When CaPd(CO3)2 (R-3, No. 148) (600 K) is calculated with r2SCAN, the 50% thermal conductivity accumulation frequency is 65 cm⁻¹ and the 90% thermal conductivity accumulation frequency is 174 cm⁻¹.
When the GeAs (0001) surface (R3m, No. 160) (slab: large) is calculated with RPBE, the RPBE-calculated adsorption energy E_ads for COOH is 0.11 eV, the RPBE-calculated adsorption energy E_ads for HCOO is -0.03 eV and the E_ads(COOH) − E_ads(HCOO) (RPBE) is 0.14 eV.
When GaB4As3PSb (P1) (-2.4% uniaxial strain along [100]) is calculated with r2SCAN, the lowest Γ-point phonon frequency excluding acoustic modes (imaginary reported as negative) is 151.1 cm⁻¹, the average electronic part of the relative permittivity is 10.49 and the orientationally averaged refractive index in the long-wavelength limit is 3.240.
We ran r²SCAN+rVV10 on SrCaMgAsP (Cmc21, No. 36) (300 K) and found that its frequency below which phonons contribute 50% of κL in 100 nm grains is 64 cm⁻¹ and its frequency below which phonons contribute 90% of κL in 100 nm grains is 174 cm⁻¹.
We ran r2SCAN on double perovskite Ba2YbRuO6 and found that its formation enthalpy is -2.7 eV/atom.
We ran r2SCAN on Sc6IrTe2 (P-62m, No. 189) and found that its N(EF) including spin-orbit coupling is 0.97 per eV per atom.
We ran r²SCAN+U+rVV10 on Mn(AsF6)2 (P-1) and found that its net magnetic moment μ is 0.0 μB per atom.
We ran r2SCAN on Ba5Bi2O9(O2) (C2) and found that its spontaneous polarisation is 4.1 μC cm⁻², its ferroelectric switching barrier (upper bound) is 0.1 meV atom⁻¹, its upper bound on the polar well depth is 0.1 meV atom⁻¹ and its energy of the nonpolar reference structure relative to the polar phase is 0.1 meV atom⁻¹.
We ran r2SCAN on NbCo4In (F-43m, No. 216) and found that its Drude plasma frequency is 2.41 eV, its square root of the mean-square Fermi velocity is 1.76 ×10⁵ m/s, its λ × ρ0 is 15.7 ×10⁻¹⁶ Ω m² and its spin polarization of the current is -65 %.
We ran HSE06 on Sb on Te's site in K2Te (Fm-3m) and found that its trap level Et − Ev (+1/0) is 0.57 eV, its donor ionization energy (+1/0) is 2.43 eV, its acceptor ionization energy (0/-1) is 2.00 eV and its trap depth Ec − Et (0/-1) is 1.00 eV.
When BaMo2O5(SeO3)2 (Cmc21, No. 36) is calculated with r2SCAN (remark: signs depend on the cell's orientation), the piezoelectric constant e15 is 0.31 C/m2, the piezoelectric constant e24 is -0.27 C/m2, the piezoelectric constant e31 is -0.21 C/m2, the piezoelectric constant e32 is -0.26 C/m2 and the piezoelectric constant e33 is -0.12 C/m2.
We ran r2SCAN on NaMgAsO4 (Pnma, No. 62) and found that its mh* along b is 2.6 m0, its a-axis hole mass mh,a is 16 m0 and its c-axis hole effective mass is 40 m0.
When Sc3Te2S2 (C2/m, No. 12) is calculated with r2SCAN, the S rms displacement from equilibrium along a, ⟨u_a²⟩^(1/2), at 298 K is 0.082 Å, the rms displacement of S along the b axis at 298 K is 0.083 Å and the u_rms of S along c at 298 K is 0.092 Å.
When BaAgAs (P-6m2) is calculated with r²SCAN+rVV10, the average Bader volume of Ba is 26.9 Å^3, the average Bader volume of Ag is 24.2 Å^3 and the average Bader volume of As is 30.9 Å^3.
When the Fe7Al12 (0 1 0) surface (P-1, No. 2) (Al-terminated, with Fe beneath) is calculated with r2SCAN, the workfunction is 4.4 eV.
We ran phonons alone in PBEsol, at 300 K on DyNi2B2 (C2/c) and found that its 300 K mean free path of conduction electrons is 4.1 nm.
When a missing S atom (VS) in Ag2Al2SeS3 (C2, No. 5) (Wyckoff 4c, x = 0.25, y = 0.27, z = 0.7) is calculated with r²SCAN with HSE06 band edges, the emission FWHM at 300 K for hole capture in charge state -1 is 0.33 eV.
We ran r2SCAN on the CuAl3As2Se2 (0 0 1) surface (P-4m2, No. 115) and found that its VBM depth below vacuum is 6.0 eV.
We ran r2SCAN on NbTiN (P31m, No. 157) (lattice fixed to that of NbVN) and found that its mean distance to the closest neighbouring atom is 2.061 Å and its average Ti-site bond length (3 nearest neighbors) is 2.030 Å.
When YZrNi10 (Pmmm) is calculated with r2SCAN, the shortest Ni–Ni distance is 2.35 Å, the first-neighbor distance r(Zr–Ni) is 2.69 Å and the first-neighbor distance r(Y–Ni) is 2.79 Å.
We ran HSE06 + spin-orbit coupling on electrons in Bi2Se3 (P21/m) and found that its Seebeck coefficient at 900 K and a carrier concentration of 1e+18 cm⁻³ is -252 μV K⁻¹, its Seebeck coefficient at 900 K and a carrier concentration of 1e+19 cm⁻³ is -338 μV K⁻¹, its Seebeck coefficient at 900 K and a carrier concentration of 1e+20 cm⁻³ is -188 μV K⁻¹ and its Seebeck coefficient at 900 K and a carrier concentration of 1e+21 cm⁻³ is -51 μV K⁻¹.
When the Y2Se2Te (0 1 0) surface (Immm, No. 71) (8.4 Å thick) is calculated with GW (G0W0 from PBEsol), the computed smallest direct gap is 3.216 eV.
When Ca2Mn2O2SeS (Cm) is calculated with r²SCAN shifted to the HSE06 gap, the refractive index at 589 nm at 35° to the c axis is 2.21, the index of refraction at 589 nm along a principal axis tilted 35° from a is 2.25 and the RI at 589 nm (along b) is 2.36.
When GdKSe2 (R-3m, No. 166) is calculated with r2SCAN, the elastic modulus C44 is 24.85 GPa, the max. atomic spin moment ms is 6.773 μ_B, the Poisson's ratio νH in the Hill approximation is 0.244, the polycrystalline longitudinal sound velocity is 3.865 km s⁻¹, the transverse acoustic velocity vT in polycrystalline form is 2.250 km s⁻¹ and the Debye temperature derived from elastic moduli is 240.1 K.